Calculated properties

Calculations on MnCr2Se2S2 [No. 216] (300 K) with DFT (r2SCAN) yield a median free path (heat carriers) of 160 nm, a median speed (heat carriers) of 2.6 km/s and a median lifetime (heat carriers) of 44 ps. With r²SCAN+rVV10, we obtain for CaY2Te2Se2 [No. 10] (300 K) a median free path (heat carriers) of 27 nm, a median speed (heat carriers) of 1.8 km/s and a median lifetime (heat carriers) of 16 ps. With DFT (r2SCAN), we obtain for NaLiSe [No. 62] (300 K) a median free path (heat carriers) of 13 nm, a median speed (heat carriers) of 2.1 km/s and a median lifetime (heat carriers) of 6.9 ps. With DFT (r2SCAN), we obtain for TbInO3 (terbium indate) [No. 185] (300 K) a median free path (heat carriers) of 150 nm, a median speed (heat carriers) of 2.8 km/s and a median lifetime (heat carriers) of 35 ps. Calculations on FeS (ferrous sulfide) [No. 67] (600 K) with r²SCAN+rVV10 yield a median free path (heat carriers) of 27 nm, a median speed (heat carriers) of 3.0 km/s and a median lifetime (heat carriers) of 7.9 ps. With DFT (r2SCAN), we obtain for La2B8O15 [No. 13] (600 K) a median free path (heat carriers) of 3.6 nm, a median speed (heat carriers) of 2.6 km/s and a median lifetime (heat carriers) of 1.8 ps. Calculations on Sr3Mg2Cu2P4 [No. 164] (600 K) with DFT (r2SCAN) yield a median free path (heat carriers) of 12 nm, a median speed (heat carriers) of 2.6 km/s and a median lifetime (heat carriers) of 4.3 ps. Calculations on CrTeSe4 [No. 12] (600 K) with r²SCAN+rVV10 yield a median free path (heat carriers) of 24 nm, a median speed (heat carriers) of 2.3 km/s and a median lifetime (heat carriers) of 8.8 ps.